Simulation summary

We ran HSE06 + SOC on hole-type charge carriers in ThSiS (space group I4/mmm) and found that its Seebeck coefficient S at room temperature and doping concentration 1e+18 cm⁻³ is 57 uV/K, its Seebeck coefficient S at room temperature and doping concentration 1e+19 cm⁻³ is 56 uV/K and its Seebeck coefficient S at room temperature and doping concentration 1e+20 cm⁻³ is 53 uV/K.
We ran DFT-HSE06 on YInS2 (space group R-3m) and found that its calculated direct band gap is 2.780 eV and its m_h* (harmonic average over directions) is 0.299 m_e.
When SbOF (antimony(III) oxide fluoride) (space group Pnma) is calculated with r2SCAN+rVV10 shifted to the HSE06 gap, the energy at which direct absorption first reaches 1 per micrometre is 4.32 eV, the calculated absorption onset relative to the band gap is 0.26 eV, the energy at which direct absorption first reaches 10 per micrometre is 5.27 eV, the direct optical absorption coefficient α at λ = 589 nm is 0.00 per μm and the photovoltaic efficiency limit of a 0.5 μm film from direct optical transitions is 0.0 %.
When the K3OI(100)/hexagonal GaN(11-20) interface is calculated with r2SCAN+rVV10, the work of separation (WoS) is 1.69 J m⁻², the shortest film–substrate distance is 1.91 Å and the dipole-induced potential shift at the interface is -3.99 eV.